Calculated properties

Task: estimate the r2SCAN+rVV10 result for Ag2HgI4 (space group I-4).
Answer: magnetic moment 0.00 μB/formula unit

Task: estimate the v2-sregTM result for FeCo2Rh (space group Pnma) (remark: another spin order may be lower).
Answer: magnetic moment 6.69 μB/formula unit

Task: estimate the r2SCAN+rVV10 result for Sc₁₅Os₅C₁₉ (space group P1̄, No. 2).
Answer: magnetic moment 0.00 μB/formula unit

Q: What does DFT (r2SCAN) give for Fe9Sn (space group P-1)?
A: The magnetic moment is 23.45 μB/formula unit.

Q: What does r2SCAN+U give for Mg(IO₃)₂ (space group P2₁, No. 4)?
A: The magnetic moment is 0.00 μB/formula unit.

Q: What does r2SCAN+rVV10 give for Am₃N₂ (space group P3̄m1, No. 164)?
A: The magnetic moment is 20.79 μB/formula unit.

Task: estimate the DFT (r2SCAN) result for ThMgAsN (space group P4/nmm, No. 129).
Answer: magnetic moment 0.00 μB/formula unit

Task: estimate the r2SCAN+rVV10 result for MoSI (space group F4̄3m, No. 216).
Answer: magnetic moment 0.00 μB/formula unit